Computed values

Compound  Space group  System  Method  Remark  Result
RaAsH  R3m, #160  -  r2SCAN meta-GGA  doubtful  mean high-frequency relative permittivity 6.020; long-wavelength index of refraction (isotropic average) 2.454
cadmium tantalum niobium nitride (Cd4TaNbN6)  C2, #5  -  GGA-PBEsol  doubtful  mean high-frequency relative permittivity 8.765; long-wavelength index of refraction (isotropic average) 2.961
GaBP2  P-4m2, #115  -  EV93  doubtful  mean high-frequency relative permittivity 9.918; long-wavelength index of refraction (isotropic average) 3.149
LiCa4B3N6  Im-3m, #229  -  HLE16  -  mean high-frequency relative permittivity 3.849; long-wavelength index of refraction (isotropic average) 1.962; birefringence (ne − no) 0.000
Sb6O8S  R-3, #148  -  GGA-PBEsol  -  mean high-frequency relative permittivity 7.458; long-wavelength index of refraction (isotropic average) 2.731
rubidium calcium magnesium antimonide (Rb2CaMgSb2)  P-4m2, #115  -  GGA-PBEsol  doubtful  mean high-frequency relative permittivity 7.011; long-wavelength index of refraction (isotropic average) 2.648
elpasolite Cs2NaYBr6  Fm-3m  +1.6% biaxial strain in the (001) plane, other dimensions held  GGA-PBEsol  -  mean high-frequency relative permittivity 3.113; long-wavelength index of refraction (isotropic average) 1.764; birefringence (ne − no) 0.000
thallium zinc iodide (TlZnI3)  C2/m, #12  -  AK13  -  mean high-frequency relative permittivity 4.012; energy at which optical absorption first reaches 10 per micrometre 4.127 eV; optical reflectance for 589 nm light 12.54 %; RI at 589 nm 2.096; Im(ñ) at 589 nm 0.000; RI at 193 nm 1.398
cesium rubidium hafnium bromide (CsRbHfBr6)  I-4, #82  -  GGA-PBEsol  -  mean high-frequency relative permittivity 3.533; long-wavelength index of refraction (isotropic average) 1.880; birefringence (ne − no) -0.001
Ca3MgPAsI2  Pm  -  r2SCAN meta-GGA  -  mean high-frequency relative permittivity 5.555; long-wavelength index of refraction (isotropic average) 2.357
Al2SbAs  P-42_1m, #113  2/2 SL  GGA-PBEsol  doubtful  mean high-frequency relative permittivity 10.55; long-wavelength index of refraction (isotropic average) 3.248
rubidium potassium gold arsenide (RbKAuAs)  P2_1/m, #11  -2.25% biaxial strain parallel to (010)  r2SCAN meta-GGA  doubtful  mean high-frequency relative permittivity 6.159; long-wavelength index of refraction (isotropic average) 2.482
BeZn3S2Te2  Amm2, #38  -  EV93  -  mean high-frequency relative permittivity 6.553; long-wavelength index of refraction (isotropic average) 2.560
indium lead iodide (In2PbI6)  R3, #146  -  GGA-PBEsol  doubtful  mean high-frequency relative permittivity 6.520; long-wavelength index of refraction (isotropic average) 2.553
SrCu2SiS3Se  P1, #1  -0.8% biaxial strain parallel to (001)  r2SCAN+D4  -  mean high-frequency relative permittivity 6.009; long-wavelength index of refraction (isotropic average) 2.451
scandium yttrium gallium oxide (Sc6YGaO12)  R-3, #148  -  r2SCAN meta-GGA  -  mean high-frequency relative permittivity 4.175; long-wavelength index of refraction (isotropic average) 2.043; birefringence (ne − no) -0.009
SnZn3Se2Te2  Amm2  -  DFT-LDA  doubtful  mean high-frequency relative permittivity 11.66; long-wavelength index of refraction (isotropic average) 3.415
Li2HgBr4  I-42m  at 1.5 GPa  DFT-LDA  -  mean high-frequency relative permittivity 3.916; long-wavelength index of refraction (isotropic average) 1.979; birefringence (ne − no) -0.028
Tl2SBr2Cl4  I4/mmm  -  DFT-LDA  -  mean high-frequency relative permittivity 6.542; long-wavelength index of refraction (isotropic average) 2.558